{"formula": "TbCoO3", "sg": "Pnma", "xc": "r2SCAN+U", "ΔE(VB1–VB2) [eV]": 0.00}
{"formula": "monoclinic Sm5As2O10Cl", "sg": "C2/m", "xc": "r²SCAN", "ΔE(VB1–VB2) [eV]": 0.27}
{"formula": "tetragonal AcBeGaO4", "sg": "I-4", "xc": "r²SCAN", "ΔE(VB1–VB2) [eV]": 0.00}
{"formula": "monoclinic KCuTeBr6", "sg": "C2", "xc": "r2SCAN+rVV10", "ΔE(VB1–VB2) [eV]": 0.03}
{"formula": "cubic BaSr3Te4", "sg": "Pm-3m", "xc": "r2SCAN+rVV10", "ΔE(VB1–VB2) [eV]": 0.00}
{"formula": "monoclinic AgBiSnTe3", "sg": "P21/m", "xc": "r2SCAN+rVV10", "ΔE(VB1–VB2) [eV]": 0.07}
{"formula": "tetragonal Ag5GaBr8", "sg": "I-4m2", "xc": "r2SCAN+rVV10", "ΔE(VB1–VB2) [eV]": 0.13}
{"formula": "tetragonal gallium niobate", "sg": "I41md", "xc": "r²SCAN", "ΔE(VB1–VB2) [eV]": 0.63}
{"formula": "Cs2PbCd2Te4", "sg": "C2/m", "xc": "r2SCAN+rVV10", "ΔE(VB1–VB2) [eV]": 0.46}
{"formula": "TlGaZrCl6", "sg": "P-31c", "xc": "r2SCAN+rVV10", "ΔE(VB1–VB2) [eV]": 0.01}
{"formula": "orthorhombic sodium gallate", "sg": "Pna21", "xc": "r²SCAN", "ΔE(VB1–VB2) [eV]": 0.00}
{"formula": "monoclinic C4H2OS4", "sg": "P21/c", "xc": "r2SCAN+rVV10", "ΔE(VB1–VB2) [eV]": 0.00}
{"formula": "orthorhombic Ca3MoN4", "sg": "Pnma", "xc": "r²SCAN", "ΔE(VB1–VB2) [eV]": 0.00}
{"formula": "C32H24N6O2", "sg": "P-1", "xc": "r2SCAN+rVV10", "ΔE(VB1–VB2) [eV]": 0.03}
{"formula": "orthorhombic K2PtICl3", "sg": "Amm2", "xc": "r2SCAN+rVV10", "ΔE(VB1–VB2) [eV]": 0.52}
{"formula": "pyrochlore neodymium zirconate", "xc": "r²SCAN", "ΔE(VB1–VB2) [eV]": 0.00}